{"compound": "Sc4Co3Al16", "space_group": "P4/mmm", "method": "DFT-r2SCAN", "elastic shear modulus [GPa]": 72.8, "elastic modulus (E) [GPa]": 178, "transverse contraction ratio": 0.22, "density ρ [g/cc]": 3.52, "bulk modulus [GPa]": 106, "universal elastic anisotropy index": 0.18}
{"compound": "Ba5Ru3O12", "space_group": "Pnma", "method": "DFT-r2SCAN", "electron density-of-states effective mass [m_e]": 13, "N_C (300 K) [cm^-3]": 1.1e+21, "E(next same-spin CB) − E(lowest CB) [eV]": 0.00, "hole eff. mass [m_e]": 11, "m*_DOS,h [m_e]": 8.3, "valence-band effective DOS at 300 K [cm^-3]": 5.9e+20}
{"compound": "NiAs-type NiTe", "space_group": "P63/mmc", "method": "r2SCAN+rVV10", "spectral bandwidth of optical hyperbolicity [eV]": 0.00, "chroma C*": 21, "CIELAB lightness": 83, "redness (a*)": 4, "b* (yellowness/blueness)": 21, "minimum plasma energy over polarizations [eV]": 5.31}
{"compound": "Pt3Sn2", "space_group": "Cmcm", "method": "DFT-r2SCAN", "distance between the nearest platinum and tin atoms [Å]": 2.67}
{"compound": "YFe4Si2", "space_group": "Pnnm, No. 58", "method": "DFT-r2SCAN", "average QTAIM atomic volume of Y [Å^3]": 14.2, "average QTAIM atomic volume of Fe [Å^3]": 12.9, "average QTAIM atomic volume of Si [Å^3]": 17.0}
{"compound": "amorphous Si50P26B24 oxide", "method": "r2SCAN+rVV10", "remark": "a learned potential made the glass; the cells have voids", "κ_min (Cahill-Pohl, 300 K) [W/mK]": 0.98, "high-temperature limit of the Cahill-Pohl minimum thermal conductivity [W/mK]": 1.1, "longitudinal speed of sound [km/s]": 5.36, "shear wave speed [km/s]": 3.08}
{"compound": "Sr4In3Ge", "space_group": "Pmm2", "method": "DFT-r2SCAN", "enthalpy of formation [eV atom⁻¹]": -0.59}
{"compound": "a-Zr–Ti–La–O (17.2 at.% Zr, 10.3 at.% Ti, 6.9 at.% La and 65.5 at.% O)", "method": "r2SCAN+rVV10", "remark": "a learned potential made the glass", "κ_min (Cahill-Pohl, 300 K) [W/mK]": 1.0, "high-temperature limit of the Cahill-Pohl minimum thermal conductivity [W/mK]": 1.2, "longitudinal speed of sound [km/s]": 5.67, "shear wave speed [km/s]": 2.82}
{"compound": "lutetium oxyhydride (LuHO)", "space_group": "F-43m, No. 216", "method": "DFT-r2SCAN", "electron density-of-states effective mass [m_e]": 2.3, "N_C (300 K) [cm^-3]": 8.8e+19, "energy separation between the two lowest conduction bands [eV]": 2.99, "hole eff. mass [m_e]": 1.5, "m*_DOS,h [m_e]": 7.3, "valence-band effective DOS at 300 K [cm^-3]": 5e+20}
{"compound": "FeRuIrGa", "space_group": "F-43m", "method": "DFT-r2SCAN", "distance between the nearest iron and iridium atoms [Å]": 2.59, "distance between the nearest iron and ruthenium atoms [Å]": 2.59, "distance between the nearest ruthenium and gallium atoms [Å]": 2.59}
{"compound": "Co3Ga", "space_group": "I4/mmm, No. 139", "method": "DFT-r2SCAN", "remark": "metallic, and in good metals electrons carry most of the heat", "Pugh's ratio B/G": 2.90, "P-wave velocity V_P [km/s]": 5.32, "transverse acoustic velocity [km/s]": 2.59, "average sound velocity [km/s]": 2.91, "Debye temperature θ_D [K]": 383, "glass limit of κ_lat [W/mK]": 1.1}
{"compound": "half-Heusler HoNiSb", "system": "CB electrons", "method": "r2SCAN+SOC", "remark": "The undoped crystal's own electrons and holes change the coefficient by 10 μV/K or more up to 10¹⁹ per cm³ at 600 K and up to 10²⁰ at 900 K, and the second set's often at heavier doping and lower temperature too. Those values, of which some even have their sign reversed, hang on the gap, and on giving electrons and holes the same relaxation time. In the DFT code and without spin-orbit coupling, HSE06 gives these bands a gap of 0.44 eV", "(S²σ/τ)_max at T = 300 K [×10¹⁰ W/(m K² s)]": 23, "(S²σ/τ)_max at T = 600 K [×10¹⁰ W/(m K² s)]": 58, "(S²σ/τ)_max at T = 900 K [×10¹⁰ W/(m K² s)]": 97}
{"compound": "Mg5Au", "space_group": "P4/mmm, No. 123", "method": "DFT-PBEsol", "enthalpy of formation [eV atom⁻¹]": -0.20}
{"compound": "Eu3Ir4Ge4", "space_group": "I-43m, No. 217", "method": "DFT-r2SCAN", "cell volume per atom [Å³ per atom]": 20.3}
{"compound": "Sc5Mg2Cu2Ag", "space_group": "P4/mbm, No. 127", "method": "DFT-r2SCAN", "number of electrons in occupied 3d states per Sc atom": 2.0, "DOS-weighted average of E − E_F over occupied Sc 3d states [eV]": -1.46, "number of electrons in occupied 3d states per Cu atom": 9.6, "DOS-weighted average of E − E_F over occupied Cu 3d states [eV]": -3.83, "number of electrons in occupied 4d states per Ag atom": 9.7, "DOS-weighted average of E − E_F over occupied Ag 4d states [eV]": -5.55}
{"compound": "spinel ZnSc2S4", "method": "perturbation theory (r2SCAN)", "clamped-ion permittivity ε_∞ used for AMSET transport calculations": 6.8}
{"compound": "orthorhombic germanium monosulfide", "space_group": "Pnma, No. 62", "method": "DFT (LDA)", "remark": "doubtful: it relaxed to a cell whose proportions differ from the given one's by over 8%; without LO-TO splitting", "highest phonon wavenumber at q = 0 (without LO–TO splitting) [cm⁻¹]": 314}
{"compound": "Cs2AgCdF6", "space_group": "I4/mmm, No. 139", "method": "DFT-r2SCAN", "calculated E_g [eV]": 0.76}
{"compound": "Hf3O", "space_group": "R32, No. 155", "method": "DFT-r2SCAN", "bare plasma frequency ω_pl [eV]": 1.75, "Fermi velocity v_F (rms) [×10⁵ m/s]": 2.67, "ρ_0 × λ [×10⁻¹⁶ Ω m²]": 45.9, "minimum plasma frequency [eV]": 1.48, "ħω_p (max) [eV]": 2.19, "product of resistivity and electron mean free path along the most favourable axis [×10⁻¹⁶ Ω m²]": 29.3}
{"compound": "Pm-3m ScPt(110) on R-3 CaSnF6(01-12)", "method": "r2SCAN+rVV10", "remark": "this method failed a lab check: work of separation", "work of separation W_sep [J m-2]": 1.88}
{"compound": "YIr2 (111)/PdCoO2 (0001) interface", "method": "r2SCAN+rVV10", "work of separation W_sep [J m-2]": 4.62, "closest atomic contact across the interface [Å]": 1.96, "contact potential difference Φ(YIr2) − Φ(PdCoO2) [eV]": -4.22}
{"compound": "La3Rh7Ir2", "space_group": "R-3m", "method": "DFT-r2SCAN", "ε_2^inter(0.5 eV)": 98, "ε_2^inter(0.75 eV)": 61, "ε_2^inter(1 eV)": 44, "ε_2^inter(1.25 eV)": 46, "ε_2^inter(1.5 eV)": 44, "ε_2^inter(2 eV)": 27}
{"compound": "Fe on Si(110)", "method": "r2SCAN with HSE06 band edges", "electron barrier height [eV]": 0.47, "hole barrier height [eV]": 0.65, "lab value": "Fe on Si: Schottky barrier for electrons 0.63 eV (single crystal, (111) face, clean cleaved surface, I-V)"}
{"compound": "Ca4SnS5", "space_group": "I4/mmm, No. 139", "method": "DFT-r2SCAN", "conduction-band effective mass [m_e]": 0.16}